We ran r²SCAN on Rb₅KF₆ (space group C2/m) and found that its theoretical VBM–CBM gap is 6.4 eV. We ran HSE06 on CaPdGeO5 (space group C2/c) and found that its theoretical VBM–CBM gap is 1.7 eV. We ran r²SCAN on a (100)-oriented VCo₃Ni₄ surface (space group I4/mmm) (3.4 Å film) (remark: doubtful) and found that its theoretical VBM–CBM gap is 0.0 eV. When K₂SeO₄ (space group I4/mmm) (on the lattice of K2TeO4) is calculated with HSE06, the theoretical VBM–CBM gap is 1.3 eV. When a random solid solution of Sr₀.₉Ca₀.₁MoO₄ (space group I4₁/a) is calculated with HSE06, the theoretical VBM–CBM gap is 5.2 eV. When HfO3 (space group Cmcm) is calculated with HSE06+D3(BJ), the theoretical VBM–CBM gap is 5.2 eV. We ran RS-DDH on Li₄BaP₂ (space group R3̄m) and found that its theoretical VBM–CBM gap is 1.4 eV. We ran r²SCAN on Sc₂ZrC₂ (space group R3̄m) and found that its theoretical VBM–CBM gap is 0.0 eV.